Computed values

Ta4NiP [I422, #97] was studied in DFT-r2SCAN, where its position of the reflectivity dip equals 570 nm and its reflectance at the dip equals 49 %. Ce3Pt3InSn2 [Amm2] was studied in DFT-r2SCAN, where its cell volume per atom equals 23.1 Å³/atom. Within DFT-r2SCAN, Sc3Ir4In [Im-3m, #229] is found to have a G of 79 GPa and an elastic modulus of 209 GPa. TiV5Mo4 [P4/mmm, #123] was studied in DFT-r2SCAN, where its position of the reflectivity dip equals 420 nm and its reflectance at the dip equals 53 %. Gd3BiO7 [P-1, #2] (at a temperature of 600 K) was studied in DFT-r2SCAN, where its phonon frequency at 50% of cumulative κ_lat (grain size 100 nm) equals 52 cm-1 and its phonon frequency at 90% of cumulative κ_lat (grain size 100 nm) equals 312 cm-1. β-MnS [F-43m] was studied in RPBE (remark: in its own antiferromagnetic order), where its net spin moment equals 0.00 μB/atom. Within DFT-r2SCAN, LaCu3S3 [R-3, #148] is found to have an energy above the convex hull of 38 meV/atom, a cohesive energy of 4.53 eV atom⁻¹ and a mass density of 5.37 g/cm^3. Within AM05, V3CrRu4 [Im-3m, #229] is found to have a cell volume per atom of 13.0 Å³/atom. Within DFT-r2SCAN, BaLa2Th(BO3)4 [P-1, #2] is found to have a computed band-gap energy of 5.08 eV. Zr6CuSn [Pm-3, #200] was studied in DFT-HSE06, where its cell volume per atom equals 21.2 Å³/atom. Within DFT-r2SCAN, MgPdF4 [Cmmm, #65] is found to have an electron effective mass of 6.20 m_e. Within DFT-r2SCAN, BaMo2O4(PO4)2 [P21/c] is found to have a 11 component of the elastic stiffness tensor in Voigt notation of 220 GPa, a 12 component of the elastic stiffness tensor in Voigt notation of 26.8 GPa, a 13 component of the elastic stiffness tensor in Voigt notation of 32.4 GPa, a 22 component of the elastic stiffness tensor in Voigt notation of 85.1 GPa, a 23 component of the elastic stiffness tensor in Voigt notation of 40.9 GPa and a 33 component of the elastic stiffness tensor in Voigt notation of 96.3 GPa. La2Rh3InAs4 [P-4m2, #115] was studied in DFT-r2SCAN, where its unscreened plasma energy of the conduction electrons equals 3.43 eV, its minimum unscreened plasma energy over polarizations equals 2.37 eV, its lowest-energy plasmon equals 15.88 eV, its percentage of solar radiation absorbed by an opaque slab equals 48 %, its light transmittance τ_v of a 10 nm layer equals 28 % and its width of the hyperbolic region equals 0.00 eV. Within DFT-r2SCAN, BaGe(AsO4)2 [C2/m] is found to have an average second-order on-site IFC of Ba atoms of 79 N/m, an average second-order on-site IFC of Ge atoms of 427 N/m, an average second-order on-site IFC of As atoms of 789 N/m and an average second-order on-site IFC of O atoms of 283 N/m. TeSO4 [Ima2, #46] was studied in DFT-r2SCAN, where its occupation n_5s per Te atom equals 1.5, its band center ε_5s − E_VBM of occupied Te states equals -8.95 eV, its occupation n_5p per Te atom equals 1.8, its band center ε_5p − E_VBM of occupied Te states equals -5.37 eV, its occupation n_3p per S atom equals 2.1 and its band center ε_3p − E_VBM of occupied S states equals -5.35 eV. Within DFT-r2SCAN, Na8PbO6 [R-3, #148] is found to have a nearest-neighbour Na–O distance of 2.24 angstrom and a nearest-neighbour Pb–O distance of 2.27 angstrom.